{"formula": "TlCu2Se2", "sg": "I4/mmm", "xc": "r2SCAN+rVV10, from the optical spectrum", "Drude plasma frequency [eV]": 3.16}
{"formula": "fluorite CdF2", "sg": "Fm-3m", "experiment": "density = 6.33 g/cm³ (298 K), cohesive energy = 229.8 kcal/mol", "xc": "r²SCAN", "crystallographic density Dx [g/cm³]": 6.39, "E_coh per atom [eV/atom]": 3.44}
{"formula": "LaBiSb4", "sg": "C2/m", "xc": "r²SCAN", "E_form [eV/atom]": -0.50}
{"formula": "SnO", "case": "sheet", "xc": "GGA-PBE", "calculated E_gap [eV]": 2.11}
{"formula": "SrPd9Sb2P3", "sg": "P63/mmc", "xc": "r²SCAN", "crystallographic density Dx [g/cm³]": 8.27, "formation energy with respect to competing phases [meV atom⁻¹]": 1, "E_coh per atom [eV/atom]": 4.22, "density of states at the Fermi level [per eV per atom]": 0.46}
{"formula": "MoReS4", "sg": "C2/m", "case": "sheet, 1 layer", "xc": "r2SCAN+D3(BJ)", "cleavage energy Ecl [J m⁻²]": 0.49}
{"formula": "Mg5Po3Te2", "sg": "Cmc21", "xc": "r2SCAN+rVV10", "magnetic moment [Bohr magnetons per atom]": 0.00}
{"formula": "ZrAg2Zn", "sg": "Fm-3m", "xc": "LDA", "E_form [eV/atom]": -0.15}
{"formula": "MoSCl", "sg": "F-43m", "xc": "rev-vdW-DF2", "crystallographic density Dx [g/cm³]": 4.78, "formation energy with respect to competing phases [meV atom⁻¹]": -10}
{"formula": "YH", "sg": "P4/mmm", "xc": "GGA-PBE", "crystallographic density Dx [g/cm³]": 4.24, "E_coh per atom [eV/atom]": 3.71, "density of states at the Fermi level [per eV per atom]": 0.68}
{"formula": "BaZr(AsO4)2", "sg": "C2/m", "xc": "r²SCAN", "crystallographic density Dx [g/cm³]": 4.37, "formation energy with respect to competing phases [meV atom⁻¹]": -15, "E_coh per atom [eV/atom]": 5.41}
{"formula": "Co2As2O7", "sg": "Amm2", "xc": "r2SCAN+U", "magnetic moment [Bohr magnetons per atom]": 0.00}
{"formula": "GdRuGa3", "sg": "Pm-3m", "xc": "r²SCAN", "elastic shear modulus [GPa]": 65, "elastic modulus (E) [GPa]": 165}
{"formula": "SrPt", "sg": "Pm-3m", "xc": "r²SCAN", "magnetic moment [Bohr magnetons per atom]": 0.00}
{"formula": "HfSiC2", "sg": "P3m1", "case": "(0001) plane strained biaxially by -1.6%", "xc": "PBEsol on HSE06 bands+SOC", "isotropic average of the electron mobility at room temperature [cm2/V·s]": 516.3, "μn (∥ strain plane, avg., 300 K) [cm2/V·s]": 713.0, "300 K electron mobility, perpendicular to the plane of strain [cm2/V·s]": 123.0, "one-third of the trace of the hole mobility tensor at room temperature [cm2/V·s]": 140.5, "average hole mobility in the strained plane at room temperature [cm2/V·s]": 172.3, "hole mobility μh normal to the plane of strain at room temperature [cm2/V·s]": 77.00}
{"formula": "PrPt2Al5", "sg": "Immm", "xc": "r²SCAN", "remark": "4f moments left out", "magnetic moment [Bohr magnetons per atom]": 0.00}